Computed values

Ga₄AlBN₆ (space group R3, no. 146) by PET-OMAD-S (machine-learned potential) => lowest optical-branch frequency at the BZ center (negative for an imaginary mode) 158.0 1/cm
WRu2Ni (space group P4/mmm), -2% uniaxial strain along [001] by MACE-MPA-0 (machine-learned potential) => lowest optical-branch frequency at the BZ center (negative for an imaginary mode) 117.9 1/cm
Cs₄OI₂ (space group I4/mmm, no. 139) by PBEsol => lowest optical-branch frequency at the BZ center (negative for an imaginary mode) 25.15 1/cm
6H-carborundum (space group P6₃mc, no. 186), biaxially strained by -0.5% in the (10-10) plane by r²SCAN => lowest optical-branch frequency at the BZ center (negative for an imaginary mode) 146.8 1/cm, average electronic part of the relative permittivity 6.587, isotropically averaged refractive index n(λ → ∞) 2.567; vs experiment: unstrained SiC (6H, P63mc): electronic permittivity = 6.7 (300 K); unstrained SiC (α, 6H, P63mc): refractive index = 2.67
Sr₂Bi₂O₇ (space group Imma, no. 74), -2.4% strain along the [001] axis, no transverse cell relaxation by CHGNet 0.3.0 (machine-learned potential) => lowest optical-branch frequency at the BZ center (negative for an imaginary mode) -180.2 1/cm
InAl₃P₄ (space group Pmm2, no. 25) by SevenNet-l3i5 (machine-learned potential) => lowest optical-branch frequency at the BZ center (negative for an imaginary mode) 83.18 1/cm
PbTi₂O₅ (space group C2, no. 5), fixed BaTi₂O₅ cell by HSE06 => lowest optical-branch frequency at the BZ center (negative for an imaginary mode) -50.69 1/cm
AgAuIn₂ (space group Amm2, no. 38) by PET-OMat-S (machine-learned potential) => lowest optical-branch frequency at the BZ center (negative for an imaginary mode) 41.08 1/cm
TaSnSe₂ (space group P-6m2, no. 187) by PBEsol => lowest optical-branch frequency at the BZ center (negative for an imaginary mode) 29.01 1/cm
CaMgAsCl (space group R-3m, no. 166) by PET-OMAD-S+D3(BJ) (machine-learned potential) (remark: doubtful: it relaxed to a cell whose proportions differ from the given one's by over 8%) => lowest optical-branch frequency at the BZ center (negative for an imaginary mode) 82.53 1/cm
BaRuNiO₆ (space group P312, no. 149) by r²SCAN => lowest optical-branch frequency at the BZ center (negative for an imaginary mode) 89.59 1/cm
SrMgIn₂ (space group Fm-3m, no. 225) by SevenNet-0 (machine-learned potential) => lowest optical-branch frequency at the BZ center (negative for an imaginary mode) 57.92 1/cm
CdAt₂ (space group R-3m, no. 166), under 0.5 GPa by PET-MAD-S 1.6+D3(BJ) (machine-learned potential) => lowest optical-branch frequency at the BZ center (negative for an imaginary mode) 41.61 1/cm
Ti₃C₂N (space group P-3m1, no. 164), fixed Zr₃C₂N cell by MACE-MPA-0 (machine-learned potential) => lowest optical-branch frequency at the BZ center (negative for an imaginary mode) -166.8 1/cm
germanium(II) sulfide (GeS) (space group P3m1, no. 156) by rVV10 => lowest optical-branch frequency at the BZ center (negative for an imaginary mode) 212.6 1/cm
CdGa₄P₄S (space group R3m, no. 160) by r²SCAN => lowest optical-branch frequency at the BZ center (negative for an imaginary mode) 44.00 1/cm, average electronic part of the relative permittivity 8.624, isotropically averaged refractive index n(λ → ∞) 2.937
In₃AlP₃Sb (space group Pmm2, no. 25) by PBEsol => lowest optical-branch frequency at the BZ center (negative for an imaginary mode) 58.96 1/cm
monoclinic Ba₂BiTaO₆, biaxially strained by +3% in the (100) plane by PBEsol => lowest optical-branch frequency at the BZ center (negative for an imaginary mode) -81.57 1/cm, average electronic part of the relative permittivity 5.734, isotropically averaged refractive index n(λ → ∞) 2.394
Hf₃ScAg₄ (space group I4mm, no. 107) by MACE-MPA-0 (machine-learned potential) => lowest optical-branch frequency at the BZ center (negative for an imaginary mode) 61.12 1/cm
Be₂Hg₄Se₅Te (space group P3m1, no. 156) by r²SCAN => lowest optical-branch frequency at the BZ center (negative for an imaginary mode) 13.00 1/cm
Au2Bi2O2SSe (space group P4mm) by rVV10 => lowest optical-branch frequency at the BZ center (negative for an imaginary mode) -112.4 1/cm
SiH3Cl (space group Cmc21), at 4 GPa by rVV10 => lowest optical-branch frequency at the BZ center (negative for an imaginary mode) 72.95 1/cm
K₄SSe (space group P4/mmm, no. 123) by PET-OMat-S (machine-learned potential) => lowest optical-branch frequency at the BZ center (negative for an imaginary mode) 75.23 1/cm, lattice thermal conductivity at 300 K, averaged over x, y and z 1.794 W/m·K, κ_lat ⊥ c at 300 K 1.929 W/m·K, c-axis κ_lat at 300 K 1.522 W/m·K, lattice thermal conductivity (κxx + κyy + κzz)/3 at 300 K with one isotope per element 1.805 W/m·K
Cs₂Na₂OAt₂ (space group I4/mmm, no. 139) by PBEsol => lowest optical-branch frequency at the BZ center (negative for an imaginary mode) -44.81 1/cm
pyrite-type SiO2 (space group Pa-3), at 1.5 GPa by non-SCC DFTB (tight binding) => lowest optical-branch frequency at the BZ center (negative for an imaginary mode) 373.1 1/cm
LaAuGa₆ (space group P4/mmm, no. 123), biaxially strained by +1% in the (100) plane by PET-OMat-S (machine-learned potential) => lowest optical-branch frequency at the BZ center (negative for an imaginary mode) 45.79 1/cm
In₇P₂As₂Sb₃ (space group R3m, no. 160), ε_[0001] = +1.2%, uniaxial by PBEsol => lowest optical-branch frequency at the BZ center (negative for an imaginary mode) 21.67 1/cm
Na₂YBiSe₄ (space group P2/m, no. 10) by SOGGA11 => lowest optical-branch frequency at the BZ center (negative for an imaginary mode) -90.36 1/cm
LaAgSSe (space group R-3m, no. 166) by MACE-MPA-0 (machine-learned potential) => lowest optical-branch frequency at the BZ center (negative for an imaginary mode) 33.60 1/cm
Ti3TaIn2 (space group P-3m1) by PBEsol => lowest optical-branch frequency at the BZ center (negative for an imaginary mode) 95.88 1/cm, e-ph resistivity at 300 K (I ∥ ab) 42.64 uOhm cm, phonon-limited resistivity along the c axis at 300 K 50.81 uOhm cm, electron-phonon mass enhancement parameter λ 0.271, electron MFP at 300 K 4.150 nm
BiAlF₆ (space group R-3, no. 148), under 12 GPa by HSE06 => lowest optical-branch frequency at the BZ center (negative for an imaginary mode) 100.0 1/cm
PtCoGeSi (space group Pmn2₁, no. 31) by MACE-MPA-0 (machine-learned potential) => lowest optical-branch frequency at the BZ center (negative for an imaginary mode) 65.65 1/cm